Calculated properties

compound & symmetry & system & theory & remark & result \\
\hline
Cs3AgSn2Cl9 & P-3m1 & - & r2SCAN+rVV10 & - & unscreened plasma energy of free electrons 1.75 eV; least unscreened plasma energy over polarisations 1.51 eV; lowest plasmon 1.01 eV; interband onset 1.87 eV; width of clear window above plasmon 0.87 eV; sunlight absorbed by an opaque piece 85 % \\
vertical W0.75Mo0.25Te2/WS2 heterostructure of monolayers & - & - & r2SCAN+rVV10 & - & binding energy 17.6 meV/Å²; spacing 3.67 Å; interface dipole -0.0468 eV \\
SrYCuTe2Se & Cmcm & - & r2SCAN+rVV10 & - & energy above hull 8 meV/atom; cohesive energy 4.57 eV/atom; density 5.84 g/cm³; formation energy with spin-orbit coupling -1.538 eV/atom \\
Co2Fe3Ti(PO4)6 & R3 & - & r2SCAN+U & - & mean electron effective mass 13.00 m_e \\
HfZrFeRu & F-43m & - & DFT-r2SCAN & - & plasma frequency 3.83 eV; rms Fermi velocity 5.18 ×10⁵ m/s; resistivity times mean free path 18.7 ×10⁻¹⁶ Ω m² \\
CaYRhPt & F-43m & - & DFT-r2SCAN & - & states at the Fermi level 0.38 per eV per atom \\
YBi3Ru4O14 & R-3m & - & DFT-HSE06 & - & calculated band gap 0.65 eV \\
sulvanite-type Cu3TaTe4(110)/cubic NaBr(110) stack, lattice match 2 & - & - & r2SCAN+rVV10 with HSE06 band edges & - & valence offset (film less substrate) 2.61 eV; conduction offset (film less substrate) -1.10 eV \\
TiSnS2 & R-3m & - & DFT-r2SCAN & - & field gradient Vzz (Ti) -2.77 ×10²¹ V/m²; field gradient's asymmetry (Ti) 0.00; quadrupole coupling size (Ti) 16.5 MHz; highest NQR line (Ti) 3.55 MHz; field gradient Vzz (Sn) 15.5 ×10²¹ V/m²; field gradient's asymmetry (Sn) 0.00 \\
K2ScCrS4 & P2/m & - & DFT-r2SCAN & - & nearest neighbours (Cr–S) 2.49 Å; nearest neighbours (Sc–S) 2.59 Å; nearest neighbours (K–S) 3.08 Å \\
ZnTe/Ga0.9375Al0.0625Sb heterojunction, pseudomorphic on InAs(110) & - & - & HSE06 with spin–orbit coupling & this method failed a lab check: barrier for electrons & electron barrier from the first layer into the second -0.530 eV \\
TaSn2Pt2Se10 & P-3m1 & - & HSE06+D3(BJ) & - & calculated band gap 0.00 eV \\
Tl6PuBr8 & P-31m & - & r2SCAN+U & - & calculated band gap 0.33 eV \\
an amorphous solid of 80.0% TeO2, 20.0% WO3 by moles & - & - & r2SCAN+rVV10 & a learned potential made the glass & density 5.90 g/cm³ \\
beta-CdUO4 & - & - & DFT-HSE06 & - & calculated least direct gap 3.91 eV; calculated band gap with spin-orbit coupling 3.49 eV; calculated least direct gap with spin-orbit coupling 3.54 eV \\
LaSn4 & Imma & - & DFT-r2SCAN & - & states at Fermi level with spin-orbit coupling 0.41 per eV per atom \\
YMn2C2 & I4/mmm & FM ordering & DFT-PBEsol & - & lattice constant a 3.464 Å; lattice constant c 9.528 Å; density 6.473 g/cm³; mean distance to the nearest neighbour 2.121 Å \\
α-Si3N4 & - & N_{i} center, under the most favorable growth conditions for the defect & r2SCAN with HSE06 band edges & - & formation energy with Fermi level at valence band top (charge +1) 3.75 eV; formation energy with Fermi level at valence band top (charge 0) 6.38 eV; formation energy with Fermi level at valence band top (charge -1) 8.52 eV; formation energy with Fermi level at valence band top (charge -3) 16.17 eV \\
Ra2CaPtO6 & Fm-3m & O_{i}^0 center, calculated in a cell of 40 atoms & DFT-r2SCAN & - & largest shift of a host atom 0.348 Å \\
NaYRuH6 & F-43m & V_{Na} center, under the most favorable growth conditions for the defect & r2SCAN with HSE06 band edges & further charges may be stable & formation energy with Fermi level at valence band top (charge -1) 4.48 eV \\
C11H10ClNO2S & P-1 & - & r2SCAN+rVV10 & - & elastic constant (C24) 0.2 GPa; elastic constant (C25) -0.9 GPa; elastic constant (C26) 2.9 GPa; elastic constant (C34) 5.4 GPa; elastic constant (C35) 0.6 GPa; elastic constant (C36) -1.7 GPa \\
Pd7SbAs2 & I4/mmm & - & DFT-r2SCAN & - & states at the Fermi level per eV per atom of its element (Pd 4d) 0.39; states at the Fermi level per eV per atom of its element (Sb 5s) 0.14; states at the Fermi level per eV per atom of its element (Sb 5p) 0.51; states at the Fermi level per eV per atom of its element (As 4s) 0.061; states at the Fermi level per eV per atom of its element (As 4p) 0.53 \\
C16H6Cu2N16 & P2_1/c & - & r2SCAN+rVV10 & - & formation energy 0.24 eV/atom \\
MgZrTi2 & P4mm & - & DFT-r2SCAN & - & unscreened plasma energy of free electrons 2.71 eV; least unscreened plasma energy over polarisations 2.52 eV; lowest plasmon 15.64 eV; plasmonic quality −ε1/ε2 at 633 nm 0.30; sunlight absorbed by an opaque piece 37 %; daylight through a 10 nm film 19 % \\